Simulation summary

half-Heusler NbIrGe in F-43m was studied in r2SCAN (remark: signs depend on the cell's orientation), where its piezoelectric tensor component e14 equals -0.13 C/m2.
Within r2SCAN+U, NiRhF6 in R-3 is found to have a site-averaged Ni spin moment (incl. induced contributions) of 2 μB and a site-averaged Rh spin moment (incl. induced contributions) of 1 μB.
BiCl3 in C2/m was studied in r2SCAN, where its computed band gap E_g equals 3.5 eV.
the orthorhombic niobium monoboride (111)/rhombohedral indium monoselenide (0001) interface was studied in r2SCAN+rVV10 with HSE06 band edges (remark: this method failed a lab check: a barrier's change between two metals on one substrate), where its electron barrier height equals 0.543 eV and its hole barrier height equals 0.581 eV.
orthorhombic In3Zn2Nd2 in Cmcm was studied in r2SCAN, where its mean atomic volume equals 24 Å^3/atom.
Within HSE06, the XPS O 1s signal of cubic NiO in Fm-3m is found to have a binding energy below the valence band edge of 527.39 eV.
Within HISS, Cs2MnF4 in I4/mmm (remark: not the ground state) is found to have a mean atomic volume of 20 Å^3/atom.
NiAl3 in Pmmm (-0.8% biaxial strain in the (001) plane) was studied in LDA, where its mean atomic volume equals 13 Å^3/atom.
Within r2SCAN+rVV10, with independent particles, Er5Co2Te2 in Cmcm is found to have an Im(ñ) of the film at 248 nm of 2.05 and an optical constant n of the film at a wavelength of 248 nm of 2.07.
Within HSE06, rhombohedral CuBa2Si in R3m is found to have a computed band gap E_g of 0.0 eV.
Within r2SCAN, monoclinic IrNiTh2 in P2_1/m is found to have a shear modulus μ of 26 GPa and a Young's modulus of 74 GPa.
orthorhombic In5AuY6 in Cmmm was studied in r2SCAN, where its mean atomic volume equals 26 Å^3/atom.